Simulation summary

1. VPO4·H2O (C2/c): r²SCAN+U V_zz(V) 3.98 ×10²¹ V/m², vanadium electric field gradient (EFG) asymmetry parameter 0.84, unsigned quadrupole coupling constant (QCC) of V 5.00 MHz, highest V NQR frequency 0.990 MHz, V_zz(H) 2.53 ×10²¹ V/m², hydrogen electric field gradient (EFG) asymmetry parameter 0.07
2. Ba2Sb2O7 (Imma): DFT-r2SCAN calculated direct band gap with SOC 2.21 eV